- green phase CuYb2BaO5: HSEsol total magnetic moment 0.00 μB per formula unit